First-principles data

At the r²SCAN level, Ca2SiO4 in P21/c shows a hole eff. mass (18° from a) of 8.5 m_e, a b-axis hole mass m_h,b of 16 m_e and a hole effective mass at 18° from the normal to the ab plane of 17 m_e.